Calculated properties

formula & symmetry & case & theory & remark & top optical phonon [cm⁻¹] \\
\hline
RbNaHgF6 & P312 & on the lattice of CsNaHgF6 & SevenNet-0 (machine-learned potential) & without LO-TO splitting & 326 \\
In3 Ir1 & Pnma, #62 & - & r²SCAN & without LO-TO splitting & 200 \\
In2Ga4Te3S3 & Cm & - & MACE-MPA-0+D3(BJ) (machine-learned potential) & without LO-TO splitting & 297 \\
Cl6 I1 Sb1 & P-42$_{1}$m, #113 & - & SevenNet-l3i5+D3(BJ) (machine-learned potential) & without LO-TO splitting & 398 \\
Se2 Te1 & C2, #5 & +0.8% uniaxial strain along [010] & rVV10 & doubtful: it relaxed to a cell whose proportions differ from the given one's by over 8%; without LO-TO splitting & 167 \\
Ge2 N2 O1 & Cmc2$_{1}$, #36 & +3% uniaxial strain along [010] & r²SCAN & without LO-TO splitting & 914 \\
Ag1 La1 Sn1 Te3 & P2$_{1}$/m, #11 & - & r2SCAN+rVV10 & without LO-TO splitting & 134 \\
F1 Fe1 O4 Se1 & C2/c, #15 & - & r2SCAN+U & without LO-TO splitting & 927 \\
SbSBr (antimony sulfobromide) & C2/m, #12 & at 4 GPa & MACE-MPA-0+D3(BJ) (machine-learned potential) & without LO-TO splitting & 331 \\
In1 S6 Sb3 & C2/m, #12 & - & r2SCAN+rVV10 & without LO-TO splitting & 287 \\
Ca1 Mg1 S2 & P4/mmm, #123 & - & PET-MAD-S 1.6 (machine-learned potential) & without LO-TO splitting & 325 \\
Al1 Ga2 Ni2 & P-3m1, #164 & +1% biaxial strain in the (0001) plane & HSE06 & without LO-TO splitting & 337 \\
MgPb4SSe4 & R3m & - & PET-OMAD-S (machine-learned potential) & without LO-TO splitting & 277 \\
Mo1 Pt2 & I4/mmm, #139 & - & rev-vdW-DF2 & without LO-TO splitting & 170 \\
LiSrAlF$_{6}$ (LiSAF) & P-31c, #163 & - & r²SCAN & without LO-TO splitting & 707 \\
Cu1 Ir2 Ta1 & I4/mmm, #139 & - & PBEsol & without LO-TO splitting & 205 \\